Simulation summary

formula  symmetry  system  functional  result
tetragonal MgBeTe2  I-42d  start: r²SCAN  G0W0@r2SCAN  least direct gap by G0W0 from r2SCAN 3.54 eV; excess of the least direct gap over the band gap by G0W0 from r2SCAN 0.00 eV
orthorhombic C10H8Br2CdN2  Pban  -  r2SCAN+rVV10  electrons per atom (filled shells, N 2p) 3.6; band centre from the valence band top (filled shells, N 2p) -4.41 eV; electrons per atom (filled shells, H 1s) 0.7; band centre from the valence band top (filled shells, H 1s) -5.98 eV; electrons per atom (filled shells, Cd 4d) 10; band centre from the valence band top (filled shells, Cd 4d) -6.76 eV
tetragonal TiAgZnIn  P4mm  -  r2SCAN  bulk modulus 101 GPa
alpha-Mg3Bi2  P-3m1  -  r2SCAN+rVV10  rms displacement at 298 K (Mg, c) 0.143 Å; rms displacement at 298 K (Mg, perpendicular to c) 0.147 Å; rms displacement at 298 K (Bi, c) 0.113 Å; rms displacement at 298 K (Bi, perpendicular to c) 0.126 Å
tetragonal SrAgSi3  I4mm  -  r2SCAN  volume 20 Å³/atom
orthorhombic ScCo2GaC  Cmcm  -  r2SCAN  states at the Fermi level per eV per atom of its element (Sc 3d) 0.56; states at the Fermi level per eV per atom of its element (Co 3d) 0.85; states at the Fermi level per eV per atom of its element (Ga 4s) 0.039; states at the Fermi level per eV per atom of its element (Ga 4p) 0.24; states at the Fermi level per eV per atom of its element (C 2p) 0.28
Mg6Pd5Bi  Immm  -  r2SCAN  absorption of a small sphere in water (400 to 700 nm) 22 μm²/μm³; absorption of a small sphere in water (700 to 1350 nm) 4.0 μm²/μm³
rhombohedral La6HfO12(10-11) surface  R-3  -  r2SCAN  surface energy 0.5 J/m2
ZnCdTe2  P-4m2  +3% uniaxial strain along [110], other dimensions held  LDA  hole mass (harmonic mean over directions) 0.127 m_e
triclinic Li2Ba7Pb2P12O40  P-1  -  HSE06  formation energy -2.6 eV/atom
trigonal SrCa2O3  P-3m1  -  LDA  hole mass (harmonic mean over directions) 0.805 m_e; shear modulus (Hill average) 76.54 GPa; Young's modulus (Hill average) 189.1 GPa; elastic constant C11 214.6 GPa; elastic constant C12 67.30 GPa
tetragonal YbOs2Si2  I4/mmm  -  r2SCAN  density 12.2 g/cm³
rhombohedral FePt4  R-3m  -  r2SCAN  bulk modulus 247 GPa
cubic CsUO3  Pm-3m  -  HSE06  calculated band gap 3.7 eV
tetragonal Li2CaZrF8  I-4  -  r2SCAN  electron density of states mass 32 m_e; effective density of conduction states at 300 K 4.5e+21 per cm³; distance to the next conduction band 0.98 eV; hole mass 10 m_e; hole density of states mass 21 m_e; effective density of valence states at 300 K 2.4e+21 per cm³
tetragonal Ga4P2AsSb  P-4m2  -  mBJ  mean electron effective mass 0.15 m_e